r2SCAN meta-GGA run on K2MgSe3SiTe (Cm), constrained to the MgTl2SiTeSe3 lattice (remark: doubtful) finished: directionally averaged hole effective mass (harmonic mean) = 0.799 m0
HSE06 + spin-orbit coupling run on Ba2O3Zn (C2/c), conduction electrons finished: peak relaxation-time-normalized power factor at room temperature with S at least 100 μV K⁻¹ in absolute value = 2.5 ×10¹⁰ W/(m K² s), peak relaxation-time-normalized power factor at 600 K with S at least 100 μV K⁻¹ in absolute value = 8.7 ×10¹⁰ W/(m K² s)